formula; symmetry; theory; remark; result
Hf₉N₁₀; P2/m; r²SCAN; -; total spin moment per formula unit 0.00 μB
Cs₄Ta₂Ni₃Zn₂As₇; P4̄m2; r2SCAN+rVV10; -; total spin moment 0.00 μB/formula unit
NaZn2InTe4; I-42m; r2SCAN+rVV10; -; total magnetic moment 0.00 μB/formula unit
Co₂ZrWO₈; Amm2; r²SCAN; not the ground state; total magnetic moment 8.00 μB/formula unit
Ti₄AlC₂; Cmcm; r²SCAN; -; magnetic moment 0.00 μB/formula unit
MnFeIr₆Al₄; C2/m; r²SCAN; another spin order may be lower; total spin moment 9.0 μB per formula unit
MgCr₅S₈; F4̄3m; WC; another spin order may be lower; total magnetic moment 16.00 μB per formula unit
Cd₅Te₄S; R3m; r²SCAN; -; net moment 0.00 μB/formula unit